DFT results

When Ni2Nb9S6 [P-62m] is calculated with r2SCAN (remark: metallic, and in good metals electrons carry most of the heat), the Pugh's ductility index (B/G) is 2.18, the speed of longitudinal sound waves is 5.75 km/s, the shear-wave speed c_s is 3.06 km/s, the Debye velocity is 3.42 km/s, the Debye temperature is 388 K and the minimum lattice contribution to the thermal conductivity is 0.96 W m-1 K-1.
We ran r2SCAN on In6La5Mg [Immm] (remark: metallic, and in good metals electrons carry most of the heat) and found that its Pugh's ductility index (B/G) is 2.54, its speed of longitudinal sound waves is 3.35 km/s, its shear-wave speed c_s is 1.70 km/s, its Debye velocity is 1.91 km/s, its Debye temperature is 184 K and its minimum lattice contribution to the thermal conductivity is 0.39 W m-1 K-1.
When SbCl3F2 [I-4] is calculated with r2SCAN+rVV10, the Pugh's ductility index (B/G) is 2.14, the speed of longitudinal sound waves is 2.41 km/s, the shear-wave speed c_s is 1.29 km/s, the Debye velocity is 1.44 km/s, the Debye temperature is 149 K and the minimum lattice contribution to the thermal conductivity is 0.34 W m-1 K-1.
When BaZnOTe [P63mc] is calculated with r2SCAN+rVV10, the Pugh's ductility index (B/G) is 2.45, the speed of longitudinal sound waves is 3.72 km/s, the shear-wave speed c_s is 1.91 km/s, the Debye velocity is 2.14 km/s, the Debye temperature is 217 K and the minimum lattice contribution to the thermal conductivity is 0.49 W m-1 K-1.